Calculated properties

Task: estimate the PET-MAD-S 1.6 (machine-learned potential) result for AgCu2AsTe4 (space group I-42m, no. 121).
Answer: unit-cell volume 450.4 Å³ and number of formula units Z 2

Task: estimate the DFT (r2SCAN) result for Mo4AlGeC2 (space group Amm2, no. 38).
Answer: cell volume V 212.3 Å³ and number of atoms in the cell 16

Task: estimate the DFT (r2SCAN) result for Zr3TiTa2Ge4 (space group Amm2, no. 38).
Answer: unit-cell volume 356.5 Å³, number of formula units Z 2 and volume per atom 17.82 Å³

Q: What does DFT (r2SCAN) give for VNbMo4 (space group P-3m1, no. 164)?
A: The unit-cell volume (6 atoms) is 93.38 Å³.

Q: What does r²SCAN+rVV10 give for RbAlSi (space group P4/nmm, no. 129)?
A: The volume of the unit cell is 157.4 Å³, the number of formula units Z is 2 and the volume per atom is 26.24 Å³.

Q: What does r²SCAN+U give for CsCu3Co4Mn2O12 (space group P-1, no. 2)?
A: The unit cell volume (Z = 1) is 267.3 Å³.

Task: estimate the DFT (r2SCAN) result for Na4Ta3NbO12 (space group Im-3m, no. 229).
Answer: volume of the conventional unit cell 491.3 Å³ and number of formula units Z 2

Task: estimate the r²SCAN+rVV10 result for Li2MgZnP2 (space group I-42d, no. 122).
Answer: volume of the unit cell 397.9 Å³ and number of formula units Z 4

Task: estimate the DFT-PBEsol result for Zn2SiO4 (space group Pbam, no. 55).
Answer: volume of the unit cell (14 atoms) 128.2 Å³

Task: estimate the DFT (r2SCAN) result for CuZr (space group Cm).
Answer: cell volume (Z = 8) 277.5 Å³

Q: What does hybrid DFT (HSE06) give for Ru2AgNiAl4 (space group P4mm, no. 99)?
A: The volume of the conventional unit cell (Z = 1) is 109.1 Å³.

Q: What does vdW-DF-C09 give for AlInN2 (space group P-4m2, no. 115)?
A: The unit cell volume is 51.96 Å³ and the number of atoms in the cell is 4.

Task: estimate the DFT-PBEsol result for WC-type NbN.
Answer: conventional cell volume 21.28 Å³ and number of atoms in the cell 2

Task: estimate the DFT (r2SCAN) result for TiWSi (space group P3m1, no. 156).
Answer: volume of the conventional unit cell (Z = 1) 47.90 Å³

Q: What does DFT-PBEsol give for FeCo3B2 (space group Fmm2, no. 42)?
A: The volume of the unit cell (24 atoms) is 203.4 Å³.

Task: estimate the r²SCAN+rVV10 result for KCuSbCl6 (space group P1, no. 1).
Answer: unit-cell volume 239.2 Å³ and number of formula units Z 1

Q: What does MACE-MPA-0 (machine-learned potential) give for Y3MnAl3Si2 (space group P-62m, no. 189)?
A: The conventional cell volume (9 atoms) is 173.1 Å³.

Task: estimate the DFT-PBE result for Mg2ZnAs2 (space group I4/mmm, no. 139).
Answer: unit-cell volume 237.3 Å³, number of formula units Z 2 and volume per atom 23.73 Å³

Q: What does DFT (r2SCAN) give for FeCo2Al (space group P4/mmm, no. 123)?
A: The cell volume (Z = 1) is 45.36 Å³.

Task: estimate the DFT (r2SCAN) result for Lu5Pt3 (space group P6_3/mcm, no. 193).
Answer: cell volume 352.8 Å³, number of formula units Z 2 and volume per atom 22.05 Å³

Task: estimate the DFT (r2SCAN) result for Fe5Sn (space group Cmmm, no. 65).
Answer: cell volume V (Z = 2) 158.0 Å³

Q: What does hybrid DFT (HSE06) give for AgAl3Te5 (space group Cm, no. 8)?
A: The unit cell volume (Z = 2) is 577.3 Å³.

Task: estimate the DFT (r2SCAN) result for Ga4C (space group R-3m, no. 166).
Answer: conventional cell volume (hexagonal axes, 15 atoms) 231.4 Å³

Task: estimate the PBEsol+D3(BJ)-ATM result for ZrGeO4 (space group I-4m2, no. 119).
Answer: cell volume (Z = 2) 147.7 Å³

Q: What does AM05+SOC give for PtCu3 (space group Pm-3m, no. 221)?
A: The unit cell volume is 49.17 Å³ and the number of formula units Z is 1.

Task: estimate the r²SCAN+rVV10 result for PdNiF6 (space group R-3).
Answer: unit cell volume (hexagonal axes) 271.1 Å³, number of formula units Z 3 and volume per atom 11.29 Å³

Q: What does r²SCAN+rVV10 give for (NH4)2PdBr6 (space group Fm-3m, no. 225)?
A: The unit-cell volume (68 atoms) is 1071 Å³ and the volume per atom is 15.75 Å³.

Task: estimate the DFT (r2SCAN) result for BaMg2Au (space group Cmcm, no. 63).
Answer: unit cell volume (16 atoms) 455.5 Å³

Task: estimate the r²SCAN+D3(BJ) result for ZrTiS4 (space group P-3m1, no. 164).
Answer: cell volume 125.3 Å³ and number of formula units Z 1

Q: What does DFT-PBEsol give for AgFe2SbTe4 (space group I-42m) (remark: not the ground state; doubtful: two programs disagree under PBEsol)?
A: The unit cell volume (Z = 2) is 464.4 Å³.

Task: estimate the DFT (r2SCAN) result for Ca2MgV2O8·2H2O (space group P-1, no. 2).
Answer: volume of the conventional unit cell (Z = 1) 199.9 Å³

Task: estimate the DFT (r2SCAN) result for orthorhombic perovskite CdSnO3.
Answer: volume of the conventional unit cell 244.2 Å³, number of formula units Z 4 and volume per atom 12.21 Å³